{"formula": "Sr6YSc(BO3)6", "sg": "R-3, rhombohedral", "xc": "DFT-r2SCAN", "strongest infrared line [cm-1]": 1195, "strongest infrared line's intensity [km/mol]": 7388, "total infrared intensity [km/mol]": 24876, "highest polar longitudinal frequency [cm-1]": 1355}
{"formula": "monoclinic ZrO2", "sg": "P2_1/c, monoclinic", "case": "C_O–Si_Zr complex", "xc": "DFT-r2SCAN", "remark": "the host may rearrange around C_O–Si_Zr(+6); C_O–Si_Zr(+6) may not be converged; C_O(+6) may not be converged", "binding energy (positive if they attract) (C_O(+6) + Si_Zr(0) → C_O–Si_Zr(+6)) [eV]": 1.91}
{"formula": "Ru2O3F3", "sg": "R-3, rhombohedral", "xc": "PBEsol+U", "electronic permittivity": 11.7, "ionic permittivity": 6.98, "refractive index": 3.42, "birefringence": 1.396, "reflectance below the gap": 0.300, "electronic polarisability [Å³ per formula unit]": 18.7}
{"formula": "BaRhIn", "sg": "C2/m, monoclinic", "xc": "DFT-r2SCAN", "states at the Fermi level per eV per atom of its element (Ba 5d)": 0.37, "states at the Fermi level per eV per atom of its element (Rh 4d)": 0.50, "states at the Fermi level per eV per atom of its element (In 5s)": 0.050, "states at the Fermi level per eV per atom of its element (In 5p)": 0.71}
{"formula": "YMnO3", "sg": "P2_1/c, monoclinic", "experimental value": "YMnO3 (hexagonal, P63cm): saturation moment per atom = 0.04 μB (in a saturating field, average per Mn over oxygen-deficient strained film on Al2O3 with coexisting ferromagnetic and antiferromagnetic regions, SQUID magnetometry)", "xc": "r²SCAN+U", "net magnetic moment [μB/atom]": 0.00}
{"formula": "ZrIrPdIn", "sg": "F-43m", "xc": "DFT-r2SCAN", "states at Fermi level with spin-orbit coupling [per eV per atom]": 0.57}
{"formula": "AuAs", "sg": "P4/nmm", "xc": "r²SCAN+rVV10", "remark": "doubtful", "density of states within about 0.2 eV of the Fermi level [states/eV per atom]": 0.261, "mean Fermi velocity [10⁵ m/s]": 7.524}
{"formula": "Ag2HgGeSe3Te", "sg": "Cm, monoclinic", "xc": "DFT (LDA)", "volume [Å³/atom]": 26.4}
{"formula": "La3CuAl3Ge2", "sg": "P-62m, hexagonal", "xc": "DFT-r2SCAN", "resistivity times mean free path along worst axis [×10⁻¹⁶ Ω m²]": 33.7}
{"formula": "SrGaAlTe4", "sg": "P4/nbm", "case": "holes", "xc": "r²SCAN + spin-orbit coupling", "remark": "The undoped crystal's own electrons and holes change the coefficient by 10 μV/K or more up to 10¹⁸ per cm³ at 900 K, and the second set's often at heavier doping and lower temperature too. Those values hang on the gap, and on giving electrons and holes the same relaxation time. r2SCAN usually makes a gap too narrow. HSE06 gives these bands a gap of 1.33 eV", "Seebeck coefficient at 900 K (doping 1e+18 per cm³) [μV/K]": 637, "Seebeck coefficient at 900 K (doping 1e+19 per cm³) [μV/K]": 481, "Seebeck coefficient at 900 K (doping 1e+20 per cm³) [μV/K]": 287, "Seebeck coefficient at 900 K (doping 1e+21 per cm³) [μV/K]": 113}
{"formula": "Zn5CoMo12Si3O48", "sg": "I-4, tetragonal", "xc": "r²SCAN+U", "remark": "the magnetic order is undecided", "net magnetic moment [μB/atom]": 0.04}
{"formula": "BaBiCuSe3", "sg": "P21/m", "xc": "r²SCAN+rVV10 shifted to the HSE06 gap", "refractive index at 589 nm (at 29° from a)": 3.14, "refractive index at 589 nm (along b)": 3.35, "refractive index at 589 nm (at 43° from c)": 3.46}
{"formula": "tetragonal perovskite TiSnO3", "case": "(100) surface, half a plane of SnO termination above TiO2, from the bulk band edges", "xc": "DFT-HSE06", "surface electron affinity [eV]": 2.82}
{"formula": "a-Se0.52As0.29Ge0.1In0.09", "xc": "r²SCAN+rVV10", "remark": "a learned potential made the glass", "density [g/cm³]": 4.68}
{"formula": "NaGeTaO5", "sg": "C2/c", "xc": "DFT-r2SCAN", "elastic constant (C46) [GPa]": 15.2}
{"formula": "LaRhCuAl5", "sg": "Imm2, orthorhombic", "xc": "DFT-r2SCAN", "field gradient Vzz (Cu) [×10²¹ V/m²]": 1.13, "field gradient's asymmetry (Cu)": 0.81, "quadrupole coupling size (Cu) [MHz]": 6.02, "highest NQR line (Cu) [MHz]": 3.32}